| Compound | Symmetry | Method | Result |
|---|---|---|---|
| LaSbS3 | P21/c | r2SCAN+rVV10 | unit-cell volume 513.8 Å³; number of atoms in the cell 20; volume per atom 25.69 Å³ |
| HfZr5N6 | P-6m2 | PET-OMat-S (machine-learned potential) | unit-cell volume (12 atoms) 145.0 Å³ |
| ZrAsSe | Immm | rev-vdW-DF2 | unit-cell volume 244.9 Å³; number of formula units Z 4 |
| Ba2MnAu3Sb4 | P-4m2 | r2SCAN+rVV10 | unit-cell volume 263.5 Å³; number of atoms in the cell 10 |
| Y2AsN | P4/mmm | LAK | unit-cell volume 82.54 Å³; number of formula units Z 1 |
| ScInGaN3 | P3m1 | GGA-PBE | unit-cell volume 68.42 Å³; number of atoms in the cell 6 |
| SrAu2SiS3Se | P1 | GGA-PBEsol | unit-cell volume 187.4 Å³; number of formula units Z 1 |
| SrYSnSb3 | P3m1 | r²SCAN | unit-cell volume 777.4 Å³; number of formula units Z 4; volume per atom 32.39 Å³ |
| ZrSn3Se7S | Cm | LDA | unit-cell volume (Z = 2) 581.0 Å³ |
| corundum-type Ga2O3 | - | GGA-PBEsol | unit-cell volume (hexagonal axes, 30 atoms) 290.7 Å³; volume per atom 9.690 Å³ |
| CuSb2GaTe5 | P3m1 | PBE+D3(BJ) | unit-cell volume (Z = 1) 242.3 Å³; volume per atom 26.92 Å³ |
| YAu2 | I4/mmm | r²SCAN | unit-cell volume 125.2 Å³; number of formula units Z 2; volume per atom 20.87 Å³ |
| V2GaC MAX phase | - | PET-OMAD-S (machine-learned potential) | unit-cell volume (Z = 2) 92.47 Å³ |
| Ti6C3N2 | C2/m | PET-OMAD-S (machine-learned potential) | unit-cell volume 231.7 Å³; number of formula units Z 2 |
| UPtSn | P-62m | PET-OMat-S (machine-learned potential) | unit-cell volume (9 atoms) 200.2 Å³; volume per atom 22.24 Å³ |
| Cd2Cu | P4/mmm | MACE-MPA-0 (machine-learned potential) | unit-cell volume 109.3 Å³; number of formula units Z 2 |
| CaPbCdO2ICl | Cm | MS-B86bl | unit-cell volume 346.0 Å³; number of atoms in the cell 14 |
| PbAl2HfO6 | P4/mmm | MACE-MPA-0 (machine-learned potential) | unit-cell volume (10 atoms) 105.4 Å³ |
| PtTe | R-3m | GGA-PBE | unit-cell volume (hexagonal axes) 284.8 Å³; number of atoms in the cell 12 |
| CrSSe | P3m1 | rev-vdW-DF2 | unit-cell volume (Z = 4) 219.1 Å³ |
| w-BN | - | GGA-PBEsol | unit-cell volume (Z = 2) 23.54 Å³ |
| La3Cu2Zn4 | C2/m | HSE06 | unit-cell volume 403.6 Å³; number of formula units Z 2 |
| AgGaGeSiAs4 | I-4 | r²SCAN | unit-cell volume (16 atoms) 366.6 Å³; volume per atom 22.91 Å³ |
| B2 AuZn | - | MACE-MPA-0 (machine-learned potential) | unit-cell volume (2 atoms) 32.31 Å³ |